Calculated properties

DFT (r2SCAN) run on Au2RuMoO6 (space group P1) finished: volume of the conventional unit cell = 801.0 Å³, number of formula units Z = 6
hybrid DFT (HSE06) run on HfMoTaW (space group Pmmm) finished: volume of the conventional unit cell = 69.55 Å³, number of atoms in the cell = 4, volume per atom = 17.39 Å³
DFT (r2SCAN) run on OS2Sc2 (space group C2/m) finished: volume of the conventional unit cell = 368.6 Å³, number of formula units Z = 4
PET-OMat-S+D3(BJ) (machine-learned potential) run on ordered Al0.5Ga0.5Se (space group Cm) finished: volume of the conventional unit cell (24 atoms) = 592.1 Å³, volume per atom = 24.67 Å³
DFT (r2SCAN) run on TaV2 (space group I4/mmm) finished: volume of the conventional unit cell (6 atoms) = 89.38 Å³
DFT-PBEsol run on MgZn3Se2Te2 (space group C2) finished: volume of the conventional unit cell = 417.5 Å³, number of atoms in the cell = 16
DFT-PBEsol run on ordered Cd0.5Hg0.5Se (space group P3m1) finished: volume of the conventional unit cell = 114.4 Å³, number of atoms in the cell = 4
DFT (r2SCAN) run on Ru5Si2TaY2 (space group P4/mbm) finished: volume of the conventional unit cell = 322.6 Å³, number of atoms in the cell = 20, volume per atom = 16.13 Å³
SevenNet-0 (machine-learned potential) run on AlAs2GaIn2P2 (space group Pm) finished: volume of the conventional unit cell = 198.4 Å³, number of formula units Z = 1
DFT-PBEsol run on LiLa2NbO6 (space group P21/c) finished: volume of the conventional unit cell = 253.2 Å³, number of atoms in the cell = 20, volume per atom = 12.66 Å³
hybrid DFT (HSE06) run on Ba3Cu2F4Se2 (space group I4/mmm) finished: volume of the conventional unit cell (Z = 2) = 450.1 Å³, volume per atom = 20.46 Å³
PET-OMAD-S (machine-learned potential) run on ordered Sc0.75Al0.25N (space group R-3m) finished: volume of the conventional unit cell (hexagonal axes) = 250.1 Å³, number of atoms in the cell = 24
DFT-PBEsol run on RbSc5Te8 (space group C2/m) finished: volume of the conventional unit cell = 851.4 Å³, number of atoms in the cell = 28
DFT (r2SCAN) run on AsCoLa2N3Ti (space group P4/nmm) finished: volume of the conventional unit cell (16 atoms) = 248.8 Å³
OFR2 run on antiperovskite AlCLu3 finished: volume of the conventional unit cell = 103.2 Å³, number of atoms in the cell = 5, volume per atom = 20.65 Å³
DFT-PBE run on CHfN2Nb2 (space group I4/mmm) finished: volume of the conventional unit cell = 135.7 Å³, number of atoms in the cell = 12, volume per atom = 11.31 Å³
DFT (LDA) run on C3Si2 (space group R3m) finished: volume of the conventional unit cell (hexagonal axes, 30 atoms) = 283.1 Å³
DFT-PBE run on SiO2 (space group I-4) finished: volume of the conventional unit cell (24 atoms) = 397.7 Å³
r2SCAN+U run on CrF6LiRb2 (space group Fm-3m) finished: volume of the conventional unit cell (40 atoms) = 544.0 Å³
PET-OMat-S (machine-learned potential) run on N2NbTi (space group P2/m) finished: volume of the conventional unit cell = 124.0 Å³, number of formula units Z = 3
DFT (r2SCAN) run on CGaW2 (space group R3m) finished: volume of the conventional unit cell (hexagonal axes, Z = 3) = 157.0 Å³
GAM run on Al2As2In2NP (space group Pmm2) finished: volume of the conventional unit cell (8 atoms) = 176.7 Å³, volume per atom = 22.09 Å³
r2SCAN+rVV10 run on defect chalcopyrite Ga2HgS4 finished: volume of the conventional unit cell = 313.3 Å³, number of formula units Z = 2, volume per atom = 22.38 Å³
DFT (r2SCAN) run on CdMgS6Si2 (space group R3) finished: volume of the conventional unit cell (hexagonal axes) = 553.3 Å³, number of formula units Z = 3, volume per atom = 18.44 Å³